Simulation summary

Au2BiSn in P-6m2 by PBE -> cell volume (Z = 1) 102.7 Å³, volume per atom 25.69 Å³
chalcopyrite CdSiP₂ by rev-vdW-DF2 -> cell volume (Z = 4) 341.4 Å³, volume per atom 21.34 Å³
Sn₃Si₅ in #25 by GFN1-xTB (tight binding) -> cell volume 203.8 Å³, number of atoms in the cell 8
Ti₂WMn₃ in #123 by PBEsol -> cell volume (Z = 1) 76.86 Å³
wurtzite GaN in P63mc by PBE -> cell volume (Z = 2) 47.17 Å³, volume per atom 11.79 Å³
MgCd₄S₂Se₃ in #160 by TM -> cell volume (hexagonal axes) 796.4 Å³, number of atoms in the cell 30, volume per atom 26.55 Å³
GaAsO₄ in #65 by r²SCANh -> cell volume (12 atoms) 113.0 Å³
ScCoP in #62 by PBE -> cell volume 164.5 Å³, number of atoms in the cell 12
Nb₃Fe₃C in #227 by r2SCAN -> cell volume 1521 Å³, number of formula units Z 16
Sr₂NbIrO₆ in #225 by SevenNet-l3i5 (machine-learned potential) -> cell volume 525.1 Å³, number of formula units Z 4, volume per atom 13.13 Å³
Rb₃VCO₈ in #8 by HSE06 -> cell volume (26 atoms) 445.5 Å³
CsRbTiBr₆ in #149 by r²SCAN+rVV10 -> cell volume 366.5 Å³, number of formula units Z 1